Calculated properties

According to DFT-PBEsol, a neutral Al vacancy (site 4 of 4) in Sc3HfAl8 (Cm) (36-atom cell) has an electronic density of states near the Fermi level (within about 0.4 eV) of 0.604 states/eV per atom. At the DFT-r2SCAN level, rhombohedral KZn2(BO3)Br2 (R32) shows a highest linear electro-optical (Pockels) coefficient of 0.49 pm/V, a maximum electro-optic figure of merit n³r of 1.95 pm/V and a largest n³r divided by the dielectric constant along the field of 0.44 pm/V. At the r2SCAN+rVV10 level, Fm-3m CeO2(110) on Pm-3m SrTiO3(110) shows a work of separation of 1.27 J/m^2, a shortest nearest-neighbor distance across the interface of 2.27 angstrom and an interface dipole of -1.03 eV. At the DFT-HSE06 level, a germanium-on-zinc antisite in wurtzstannite Cu2ZnGeS4 (remark: further charges may be stable) shows a trap level E_t − E_v (2+/+) of 0.30 eV, a trap depth E_c − E_t (2+/+) of 1.47 eV, a trap level E_t − E_v (+/0) of 0.36 eV and a trap depth E_c − E_t (+/0) of 1.41 eV. According to DFT-PBEsol, trigonal SrZrP2O8 (P-3) has a calculated energy band gap of 3.7 eV. At the r2SCAN+U level, monoclinic Ba2CoSi2O7 (C2/c) shows a d_NN(Si–O) of 1.61 angstrom, a d_NN(Co–O) of 1.97 angstrom and a d_NN(Ba–O) of 2.70 angstrom. At the DFT-r2SCAN level, trigonal Cs3TlMo2O8 (P-3m1) shows a volume of 22 A^3/atom. According to DFT-r2SCAN, Zn3V2O8 (Cmce) has an electron–LO-phonon coupling constant α_e of 4.47, an electron polaron binding energy of 298 meV, a Fröhlich polaron coupling constant for holes of 2.89, a hole polaron binding energy of 187 meV and a mean longitudinal optical phonon energy of 62 meV. At the DFT-r2SCAN level, AgPd2S3 (P-3m1) (at 600 K) shows a lattice thermal conductivity κ_L in the a direction of 1.1 W/(m·K), a b-axis lattice thermal conductivity of 1.1 W/(m·K) and a LTC along the c-axis of 0.41 W/(m·K). According to r2SCAN+rVV10 with HSE06 band edges, the InGaAs2(100) [zincblende (110)]/thorium(IV) phosphide (110) heterojunction has a valence band offset E_v(InGaAs2) − E_v(Th3P4) of 0.12 eV and a conduction band offset E_c(InGaAs2) − E_c(Th3P4) of 0.13 eV. At the r2SCAN+U+rVV10 level, RbInCrBr6 (P312) shows a CBM effective mass of 18.00 m_e. According to r2SCAN+rVV10, hexagonal Ba2Mn2Sb2O (P63/mmc) (for T = 300 K) has an intragrain lattice thermal conductivity along a for a grain size of 100 nm of 3.2 W/(m·K), a b-axis lattice thermal conductivity of a single 100 nm grain of 3.2 W/(m·K) and a c-axis lattice thermal conductivity of a single 100 nm grain of 2.3 W/(m·K).